Computed values

We ran r2SCAN+rVV10 on RbKCrBr4 (space group P21, No. 4) and found that its volume of the unit cell is 457.9 Å³, its number of atoms in the cell is 14 and its volume per atom is 32.71 Å³.

We ran DFT (r2SCAN) on SnSiO3 (space group Cmcm, No. 63) and found that its volume of the conventional unit cell (20 atoms) is 234.6 Å³.

When InAl3Sb4 (space group R3m) is calculated with DFT (r2SCAN), the cell volume V (hexagonal axes) is 739.7 Å³, the number of formula units Z is 3 and the volume per atom is 30.82 Å³.

When InB2Sb3 (space group Fmm2, No. 42) is calculated with r2SCAN+rVV10, the volume of the unit cell (24 atoms) is 618.8 Å³ and the volume per atom is 25.78 Å³.

We ran DFT-PBEsol on WMoN2 (space group P-3m1, No. 164) and found that its cell volume (4 atoms) is 39.43 Å³.

We ran r2SCANh on TlScMo2O8 (space group P-3m1, No. 164) and found that its cell volume is 216.7 Å³, its number of formula units Z is 1 and its volume per atom is 18.06 Å³.

We ran r2SCANh on Cu2NiSiO5 (space group C2/m, No. 12) and found that its volume of the unit cell (Z = 4) is 401.4 Å³ and its volume per atom is 11.15 Å³.

When In2Ge2Te7 (space group Fd-3m, No. 227) is calculated with DFT (r2SCAN), the unit cell volume (88 atoms) is 2828 Å³.